Simulation summary

compound; symmetry; method; remark; net magnetic moment [μB per atom]
PtCu4O5; P2/m; r2SCAN; -; 0.00
Na2OsF7; C2/m; r2SCAN; -; 0.00
Ce3PN5; I4/mcm; r2SCAN; -; 0.22
Ti2ZrTe; Cmcm; r2SCAN; -; 0.00
TiFe2BaO6; R3m; r²SCAN+U; the magnetic order is undecided; 0.12
CoIr; I4_1/amd; r2SCAN; -; 0.94
TiBiSe2; P-6m2; r2SCAN; -; 0.21
CoLa6As2; Pmc2_1; r²SCAN+rVV10; -; 0.00